At the DFT-r2SCAN level, cubic Sc$_{4}$Pd$_{7}$Ga$_{6}$ (Im$\bar{3}$m, #229) shows an electron occupation of the 4p subshell per gallium atom of 2.3 and a mean energy of the filled gallium 4p states measured from the Fermi level of -2.93 eV. According to DFT-r2SCAN, tetragonal Sc$_{2}$IrIn (P4/mmm, #123) has an electron occupation of the 5p subshell per indium atom of 2.5 and a mean energy of the filled indium 5p states measured from the Fermi level of -2.70 eV. At the r2SCAN+rVV10 level, monoclinic RbGaAs (C2/m, #12) shows an electron occupation of the 4p subshell per rubidium atom of 6.0, a barycentre of the filled part of the Rb 4p band referenced to the valence band edge E$_{v}$ of -12.45 eV, an electron occupation of the 4s subshell per gallium atom of 1.1, a barycentre of the filled part of the Ga 4s band referenced to the valence band edge E$_{v}$ of -6.45 eV, an electron occupation of the 4p subshell per gallium atom of 2.0 and an electron occupation of the 4s subshell per arsenic atom of 1.6. At the DFT-r2SCAN level, Lu2GeO5 (C2/c) shows an electron occupation of the 5d subshell per lutetium atom of 1.1, a barycentre of the filled part of the Lu 5d band referenced to the valence band edge E$_{v}$ of -2.59 eV, an electron occupation of the 4f subshell per lutetium atom of 14, a barycentre of the filled part of the Lu 4f band referenced to the valence band edge E$_{v}$ of -1.64 eV, an electron occupation of the 4s subshell per germanium atom of 0.5 and a barycentre of the filled part of the Ge 4s band referenced to the valence band edge E$_{v}$ of -6.83 eV. At the DFT-r2SCAN level, Hf5TaRh4 (P4/mmm) shows an electron occupation of the 5d subshell per hafnium atom of 2.9, a mean energy of the filled hafnium 5d states measured from the Fermi level of -2.90 eV, an electron occupation of the 5d subshell per tantalum atom of 4.0, a mean energy of the filled tantalum 5d states measured from the Fermi level of -1.70 eV, an electron occupation of the 4d subshell per rhodium atom of 8.3 and a mean energy of the filled rhodium 4d states measured from the Fermi level of -3.41 eV. According to r2SCAN+U, tetragonal Y$_{2}$Cr$_{2}$O$_{7}$ (I4$_{1}$/a, #88) has an electron occupation of the 4d subshell per yttrium atom of 1.1, a barycentre of the filled part of the Y 4d band referenced to the valence band edge E$_{v}$ of -3.66 eV, an electron occupation of the 3d subshell per chromium atom of 3.9, a barycentre of the filled part of the Cr 3d band referenced to the valence band edge E$_{v}$ of -3.08 eV, an electron occupation of the 2p subshell per oxygen atom of 4.9 and a barycentre of the filled part of the O 2p band referenced to the valence band edge E$_{v}$ of -3.05 eV. At the DFT-r2SCAN level, orthorhombic CaIrGa (Imma, #74) shows an electron occupation of the 5d subshell per iridium atom of 8.3, a mean energy of the filled iridium 5d states measured from the Fermi level of -2.41 eV, an electron occupation of the 4s subshell per gallium atom of 1.2, a mean energy of the filled gallium 4s states measured from the Fermi level of -7.02 eV, an electron occupation of the 4p subshell per gallium atom of 2.6 and a mean energy of the filled gallium 4p states measured from the Fermi level of -3.24 eV. At the DFT-r2SCAN level, Hf2TiPd9 (P4/mmm) shows an electron occupation of the 5d subshell per hafnium atom of 2.7, a mean energy of the filled hafnium 5d states measured from the Fermi level of -4.04 eV, an electron occupation of the 3d subshell per titanium atom of 2.6, a mean energy of the filled titanium 3d states measured from the Fermi level of -3.01 eV, an electron occupation of the 4d subshell per palladium atom of 9.3 and a mean energy of the filled palladium 4d states measured from the Fermi level of -3.97 eV. At the r2SCAN+rVV10 level, monoclinic C$_{5}$H$_{7}$Br$_{3}$N$_{2}$ (P2$_{1}$/c, #14) shows an electron occupation of the 2p subshell per carbon atom of 2.7, a barycentre of the filled part of the C 2p band referenced to the valence band edge E$_{v}$ of -5.52 eV, an electron occupation of the 1s subshell per hydrogen atom of 0.6, a barycentre of the filled part of the H 1s band referenced to the valence band edge E$_{v}$ of -5.63 eV, an electron occupation of the 2p subshell per nitrogen atom of 3.2 and a barycentre of the filled part of the N 2p band referenced to the valence band edge E$_{v}$ of -6.56 eV. At the DFT-r2SCAN level, tetragonal La$_{2}$Cu$_{3}$InGa$_{4}$ (P$\bar{4}$m2, #115) shows an electron occupation of the 5d subshell per lanthanum atom of 2.2, a mean energy of the filled lanthanum 5d states measured from the Fermi level of -2.23 eV, an electron occupation of the 4f subshell per lanthanum atom of 0.1, a mean energy of the filled lanthanum 4f states measured from the Fermi level of -1.65 eV, an electron occupation of the 3d subshell per copper atom of 9.7 and a mean energy of the filled copper 3d states measured from the Fermi level of -3.18 eV. According to DFT-r2SCAN, Nb3CrGa2C2 (P3m1) has an electron occupation of the 4p subshell per gallium atom of 2.1, a mean energy of the filled gallium 4p states measured from the Fermi level of -3.02 eV, an electron occupation of the 2p subshell per carbon atom of 3.2 and a mean energy of the filled carbon 2p states measured from the Fermi level of -4.65 eV. According to DFT-r2SCAN, rhombohedral Gd$_{6}$IrO$_{12}$ (R$\bar{3}$, #148) has an electron occupation of the 5d subshell per gadolinium atom of 1.2, a barycentre of the filled part of the Gd 5d band referenced to the valence band edge E$_{v}$ of -2.50 eV, an electron occupation of the 4f subshell per gadolinium atom of 7.1, a barycentre of the filled part of the Gd 4f band referenced to the valence band edge E$_{v}$ of -2.23 eV, an electron occupation of the 5d subshell per iridium atom of 6.0 and a barycentre of the filled part of the Ir 5d band referenced to the valence band edge E$_{v}$ of -4.76 eV. At the DFT-r2SCAN level, Cu3P11 (Cm) shows an electron occupation of the 3d subshell per copper atom of 9.7, a barycentre of the filled part of the Cu 3d band referenced to the valence band edge E$_{v}$ of -2.92 eV, an electron occupation of the 3p subshell per phosphorus atom of 3.5 and a barycentre of the filled part of the P 3p band referenced to the valence band edge E$_{v}$ of -4.83 eV. At the r2SCAN+rVV10 level, trigonal BaAg$_{2}$Te$_{2}$ (P$\bar{3}$m1, #164) shows an electron occupation of the 5p subshell per tellurium atom of 5.1 and a barycentre of the filled part of the Te 5p band referenced to the valence band edge E$_{v}$ of -2.46 eV. At the r2SCAN+rVV10 level, monoclinic Ca$_{2}$Sn$_{2}$Bi$_{3}$ (C2/m, #12) shows an electron occupation of the 5s subshell per tin atom of 1.6, a mean energy of the filled tin 5s states measured from the Fermi level of -7.05 eV, an electron occupation of the 5p subshell per tin atom of 2.7, a mean energy of the filled tin 5p states measured from the Fermi level of -2.62 eV, an electron occupation of the 6s subshell per bismuth atom of 1.8 and a mean energy of the filled bismuth 6s states measured from the Fermi level of -10.83 eV. According to DFT-r2SCAN, orthorhombic Ba$_{2}$Pd$_{3}$Ga (Cmcm, #63) has an electron occupation of the 5p subshell per barium atom of 6.0, a mean energy of the filled barium 5p states measured from the Fermi level of -13.89 eV, an electron occupation of the 4d subshell per palladium atom of 9.5, a mean energy of the filled palladium 4d states measured from the Fermi level of -2.81 eV, an electron occupation of the 4s subshell per gallium atom of 1.4 and a mean energy of the filled gallium 4s states measured from the Fermi level of -6.24 eV. According to DFT-r2SCAN, orthorhombic VMn$_{2}$Co$_{3}$ (Cmmm, #65) has an electron occupation of the 3d subshell per vanadium atom of 3.9, a mean energy of the filled vanadium 3d states measured from the Fermi level of -2.61 eV, an electron occupation of the 3d subshell per manganese atom of 5.7, a mean energy of the filled manganese 3d states measured from the Fermi level of -2.38 eV, an electron occupation of the 3d subshell per cobalt atom of 7.8 and a mean energy of the filled cobalt 3d states measured from the Fermi level of -2.36 eV. At the DFT-r2SCAN level, orthorhombic VNi$_{2}$Pt$_{5}$ (Pbam, #55) shows an electron occupation of the 3d subshell per vanadium atom of 3.8, a mean energy of the filled vanadium 3d states measured from the Fermi level of -2.69 eV, an electron occupation of the 3d subshell per nickel atom of 8.8, a mean energy of the filled nickel 3d states measured from the Fermi level of -1.94 eV, an electron occupation of the 5d subshell per platinum atom of 9.0 and a mean energy of the filled platinum 5d states measured from the Fermi level of -3.85 eV. At the r2SCAN+rVV10 level, rhombohedral LaY$_{2}$ScS$_{6}$ (R3, #146) shows an electron occupation of the 5d subshell per lanthanum atom of 1.7, an electron occupation of the 4f subshell per lanthanum atom of 0.2, a barycentre of the filled part of the La 4f band referenced to the valence band edge E$_{v}$ of -1.10 eV, an electron occupation of the 4d subshell per yttrium atom of 1.7, an electron occupation of the 3d subshell per scandium atom of 1.5 and an electron occupation of the 3p subshell per sulfur atom of 4.8. At the r2SCAN+rVV10 level, monoclinic C$_{16}$H$_{14}$Cl$_{2}$O$_{3}$ (P2$_{1}$, #4) shows an electron occupation of the 3p subshell per chlorine atom of 5.1 and a barycentre of the filled part of the Cl 3p band referenced to the valence band edge E$_{v}$ of -3.50 eV. At the DFT-r2SCAN level, orthorhombic YRhBi (Pnma, #62) shows an electron occupation of the 4d subshell per yttrium atom of 2.0, a mean energy of the filled yttrium 4d states measured from the Fermi level of -2.34 eV, an electron occupation of the 4d subshell per rhodium atom of 8.5, a mean energy of the filled rhodium 4d states measured from the Fermi level of -2.23 eV, an electron occupation of the 6s subshell per bismuth atom of 1.6 and a mean energy of the filled bismuth 6s states measured from the Fermi level of -11.63 eV. At the r2SCAN+rVV10 level, Sn3Bi2Sb6 (R-3m) shows an electron occupation of the 6p subshell per bismuth atom of 3.1, a mean energy of the filled bismuth 6p states measured from the Fermi level of -2.85 eV, an electron occupation of the 5s subshell per antimony atom of 1.7, a mean energy of the filled antimony 5s states measured from the Fermi level of -9.49 eV, an electron occupation of the 5p subshell per antimony atom of 3.3 and a mean energy of the filled antimony 5p states measured from the Fermi level of -3.31 eV. According to DFT-r2SCAN, LaRhGeSi (P21/m) has an electron occupation of the 4s subshell per germanium atom of 1.3, a mean energy of the filled germanium 4s states measured from the Fermi level of -8.79 eV, an electron occupation of the 4p subshell per germanium atom of 2.7, a mean energy of the filled germanium 4p states measured from the Fermi level of -2.89 eV, an electron occupation of the 3p subshell per silicon atom of 2.6 and a mean energy of the filled silicon 3p states measured from the Fermi level of -4.19 eV. According to DFT-r2SCAN, cubic NbCoNiZn (F$\bar{4}$3m, #216) has an electron occupation of the 3d subshell per zinc atom of 9.9 and a mean energy of the filled zinc 3d states measured from the Fermi level of -7.27 eV. At the r2SCAN+rVV10 level, hexagonal Ba$_{4}$NiRh$_{2}$Zn (P$\bar{6}$m2, #187) shows an electron occupation of the 5p subshell per barium atom of 6.0, a mean energy of the filled barium 5p states measured from the Fermi level of -13.95 eV, an electron occupation of the 3d subshell per nickel atom of 9.0, a mean energy of the filled nickel 3d states measured from the Fermi level of -1.38 eV, an electron occupation of the 4d subshell per rhodium atom of 8.9 and a mean energy of the filled rhodium 4d states measured from the Fermi level of -1.99 eV. At the r2SCAN+U level, monoclinic Sr$_{2}$PbMnO$_{6}$ (P2$_{1}$/c, #14) shows an electron occupation of the 2p subshell per oxygen atom of 5.1 and a barycentre of the filled part of the O 2p band referenced to the valence band edge E$_{v}$ of -1.65 eV. At the DFT-r2SCAN level, MnZrSe3 (C2/m) shows an electron occupation of the 3d subshell per manganese atom of 5.3, a barycentre of the filled part of the Mn 3d band referenced to the valence band edge E$_{v}$ of -3.17 eV, an electron occupation of the 4d subshell per zirconium atom of 2.6, an electron occupation of the 4p subshell per selenium atom of 4.7 and a barycentre of the filled part of the Se 4p band referenced to the valence band edge E$_{v}$ of -2.85 eV. According to DFT-r2SCAN, Sc8CoGa2 (C2/m) has an electron occupation of the 4p subshell per gallium atom of 2.9 and a mean energy of the filled gallium 4p states measured from the Fermi level of -2.07 eV. At the DFT-r2SCAN level, Gd2MoO6 (C2/c) shows an electron occupation of the 5d subshell per gadolinium atom of 1.1, a barycentre of the filled part of the Gd 5d band referenced to the valence band edge E$_{v}$ of -2.88 eV, an electron occupation of the 4f subshell per gadolinium atom of 7.1, a barycentre of the filled part of the Gd 4f band referenced to the valence band edge E$_{v}$ of -2.44 eV, an electron occupation of the 4d subshell per molybdenum atom of 3.4 and a barycentre of the filled part of the Mo 4d band referenced to the valence band edge E$_{v}$ of -5.01 eV. According to DFT-r2SCAN, orthorhombic Hf$_{2}$Co$_{3}$Pt$_{3}$ (Pmmm, #47) has an electron occupation of the 5d subshell per hafnium atom of 3.1, a mean energy of the filled hafnium 5d states measured from the Fermi level of -3.49 eV, an electron occupation of the 3d subshell per cobalt atom of 7.8, a mean energy of the filled cobalt 3d states measured from the Fermi level of -1.97 eV, an electron occupation of the 5d subshell per platinum atom of 8.9 and a mean energy of the filled platinum 5d states measured from the Fermi level of -4.14 eV. At the DFT-r2SCAN level, tetragonal Ba$_{2}$Au$_{4}$InGe$_{3}$ (P$\bar{4}$m2, #115) shows an electron occupation of the 5p subshell per barium atom of 6.0, a mean energy of the filled barium 5p states measured from the Fermi level of -13.46 eV, an electron occupation of the 5d subshell per gold atom of 9.6, a mean energy of the filled gold 5d states measured from the Fermi level of -4.83 eV, an electron occupation of the 5s subshell per indium atom of 1.4 and a mean energy of the filled indium 5s states measured from the Fermi level of -5.44 eV. According to DFT-r2SCAN, rhombohedral Fe$_{6}$CoNi (R$\bar{3}$m, #166) has an electron occupation of the 3d subshell per iron atom of 6.8, a mean energy of the filled iron 3d states measured from the Fermi level of -2.69 eV, an electron occupation of the 3d subshell per cobalt atom of 7.8, a mean energy of the filled cobalt 3d states measured from the Fermi level of -2.71 eV, an electron occupation of the 3d subshell per nickel atom of 8.7 and a mean energy of the filled nickel 3d states measured from the Fermi level of -3.11 eV.